Computed values

We ran r2SCAN+rVV10 on rhombohedral AgCs₃S₂ (R-3c, no. 167) and found that its density of states effective mass for electrons is 0.46 m_0, its Nc at 300 K is 7.9e+18 cm^-3, its splitting between the lowest and second-lowest conduction bands is 0.91 eV, its effective mass of holes is 2.8 m_0, its hole density-of-states effective mass is 4.0 m_0 and its effective density of states in the valence band at 300 K is 2e+20 cm^-3. We ran r²SCAN on rhombohedral Rh₂NiY (R-3m, no. 166) and found that its plasma energy is 3.23 eV, its rms band velocity at the Fermi level is 3.30 ×10⁵ m/s, its ρ0λ product is 16.3 ×10⁻¹⁶ Ω m², its plasma frequency along the direction where it is lowest is 2.84 eV, its plasma frequency along the direction where it is highest is 3.42 eV and its best-axis ρλ is 15.4 ×10⁻¹⁶ Ω m².